DFT results

PBEsol gives tetragonal W₂N in P4₂/mnm a unit-cell volume of 73.88 Å³ and a number of atoms in the cell of 6.
r2SCAN gives ZnAlAsSe in R3m a volume of the unit cell (hexagonal axes, 12 atoms) of 273.5 Å³ and a volume per atom of 22.79 Å³.
r2SCAN+rVV10 predicts that monoclinic SrSO₄·H₂O in C2/c has a cell volume V (36 atoms) of 496.1 Å³ and a volume per atom of 13.78 Å³.
PBEsol gives monoclinic Pb₃Sn₂TiO₉ in Pm a volume of the conventional unit cell (Z = 1) of 200.5 Å³.